hexagonal Zr<sub>6</sub>PtSe<sub>2</sub> [P-62m] | r2SCAN | CIELAB lightness L*: 81 | CIELAB a*: -2 | yellowness (b*): 4 | C*: 5